Au4MoO4 (No. 14) / PET-MAD, harmonic, on a structure that the potential relaxed and DFT didn't / upper-to-lower edge frequency ratio of the lowest phonon band gap (machine-learning potential, 1 if no gap) 1.03 / ZPE (MLIP) 49.2 meV per atom / vibrational entropy at 298 K from a machine-learning potential 279.9 J/(mol K)
antifluorite Be2C / a learned potential, harmonic, on a structure that the potential relaxed and DFT didn't / upper-to-lower edge frequency ratio of the lowest phonon band gap (machine-learning potential, 1 if no gap) 1 / ZPE (MLIP) 117.3 meV per atom / vibrational entropy at 298 K from a machine-learning potential 18.6 J/(mol K) [measured: standard entropy 16.3 J/(mol K) (298 K)]
MnCu3 (No. 221) / r²SCAN / equilibrium volume at 300 K 12.59 Å³/atom / density ρ at T = 300 K 8.10 g/cm³ / bulk modulus without zero-point or thermal effects 136 GPa / bulk modulus of elasticity at 0 K 132 GPa / bulk modulus of elasticity at 300 K 127 GPa / heat capacity C_p at 300 K 98.4 J/(mol K)
LiCu2Si (No. 225), external pressure of 15 GPa / PET-OMAD-S (machine-learned potential) / minimum optical phonon frequency ω_min at the Γ point (imaginary modes negative) 175.4 cm⁻¹ / average linear CTE at 300 K 12.08 ppm/°C / Gruneisen gamma at 300 K 1.898 / heat capacity at 300 K under constant pressure 84.68 J/(mol K) / entropy at 298.15 K 93.00 J/(mol K)
Ca3PdGa3 (No. 12) / r²SCAN / E above hull 31 meV per atom / cohesive energy of the solid 3.32 eV/atom / N(E_F) 0.54 per eV per atom / γ_band 8.82 mJ/(mol K²) / density 4.36 g/cm³
Ba2Se3 (No. 12) / r²SCAN+rVV10 / phonon contribution to the entropy (T = 50 K) 46.5 J/(mol K) / phonon contribution to the entropy (T = 100 K) 107.0 J/(mol K) / phonon contribution to the entropy (T = 200 K) 185.0 J/(mol K) / phonon contribution to the entropy (T = 298 K) 233.0 J/(mol K) / phonon contribution to the entropy (T = 600 K) 319.5 J/(mol K) / phonon contribution to the entropy (T = 1000 K) 383.0 J/(mol K)
Nb6IrSn (No. 200) / r²SCAN / E above hull 46 meV per atom / cohesive energy of the solid 6.43 eV/atom / N(E_F) 1.01 per eV per atom / γ_band 19.04 mJ/(mol K²) / density 10.13 g/cm³ / ΔE_f with SOC -0.319 eV/atom
SrFeRhAs2 (No. 22), I-4m2 configuration / PBEsol+DMFT / electronic specific heat coefficient 8.680 mJ/(mol K²)